formula & space group & case & functional & remark & theoretical band gap [eV] & lab value \\
\hline
trigonal Cd$_{2}$ZnS$_{3}$ & P3m1, trigonal & - & HSE06 hybrid DFT & - & 2.3 & - \\
Cd2Si2AsP3 & C2 & - & HSE06 with spin-orbit coupling & - & 1.9 & - \\
GeSb3 & R-3m & - & WC & - & 0.0 & - \\
tetragonal Mn$_{2}$CoIn & P4mm, tetragonal & - & PBEsol+DMFT & - & 0.0 & - \\
tetragonal HfNi$_{12}$Ga$_{3}$ & P4/mmm, tetragonal & - & r2SCAN meta-GGA & - & 0.0 & - \\
monoclinic ordered AlP$_{0.375}$As$_{0.5}$Sb$_{0.125}$ & Pm, monoclinic & - & evGW0@r2SCAN & - & 1.6 & - \\
Dy2S3 & Pnma & - & HSE06 hybrid DFT & 4f levels left out & 1.5 & band gap 1.77 eV (orthorhombic) \\
tetragonal BeCd$_{3}$S$_{4}$ & I$\bar{4}$2m, tetragonal & keeping the BeCd$_{3}$Se$_{4}$ lattice & GW (G0W0 from HSE06) & - & 2.6 & - \\